DFT results

BaSrScFeO6 in F-43m by HSE06 (remark: not the ground state) → volume of the unit cell (Z = 4) 490.0 Å³
SrMgAu in Pnma by PBE → volume of the unit cell 322.0 Å³, number of formula units Z 4
SiC3 in Imm2 by PBEsol → volume of the unit cell (Z = 4) 128.8 Å³
In2SiBi2 in C2/m by HSE06 → volume of the unit cell (Z = 4) 564.8 Å³, volume per atom 28.24 Å³
NaSnAs in P63mc by PBEsol+D3(BJ) → volume of the unit cell (6 atoms) 154.5 Å³
Sr4TeSI2 in P2/m by r2SCAN+SOC → volume of the unit cell 277.9 Å³, number of atoms in the cell 8
indium orthovanadate-III by PBEsol → volume of the unit cell (Z = 4) 323.9 Å³, volume per atom 13.50 Å³
Ni3Sn4 in C2/m by optB86b-vdW → volume of the unit cell 250.6 Å³, number of atoms in the cell 14
Ti4ZnCoN2 in Amm2 by PET-OMat-S (machine-learned potential) → volume of the unit cell (16 atoms) 194.6 Å³
PtVMoTe6 in Cm by rev-vdW-DF2 → volume of the unit cell (Z = 2) 449.9 Å³, volume per atom 25.00 Å³
Ni3PdIn4 in Im-3m by HSE12 → volume of the unit cell 251.1 Å³, number of atoms in the cell 16
K6BiH2Br in Pmn21 by r2SCAN+rVV10 → volume of the unit cell 617.0 Å³, number of formula units Z 2